DFT results

hexagonal Mo4Co3 [P6/mmm]
functional: r2SCAN meta-GGA
mean spins with what they induce (Co): 1.6 μB

AlMoBr7 [Pc]
functional: r²SCAN+U+rVV10
mean spins with what they induce (Mo): 2 μB

BaLa2ScO5 [Immm]
functional: r2SCAN meta-GGA
mean spins with what they induce (Ba): 0.49 μB
mean spins with what they induce (La): 0.16 μB

monoclinic PbMoP2O8 [C2/c]
functional: r²SCAN+U
mean spins with what they induce (Mo): 2 μB

orthorhombic CsAgNiF5 [Imma]
functional: r²SCAN+U
mean spins with what they induce (Ag): 1 μB
mean spins with what they induce (Ni): 2 μB

monoclinic Sr2MgReO6 [C2/m]
functional: r2SCAN meta-GGA
mean spins with what they induce (Re): 0.99 μB

hexagonal Li8CoO6 [P6_3cm]
functional: r²SCAN+U
mean spins with what they induce (Co): 5 μB

La2Fe2Si2C [C2/m]
functional: r2SCAN meta-GGA
remark: The state that began with all its spins parallel has lost its moments, and lies 81 meV per spin above this order in r2SCAN, which is far less than parallel spins do in the model. So its spins don't follow the model, and none of these values can be relied on
mean spins with what they induce (Fe): 1.55 μB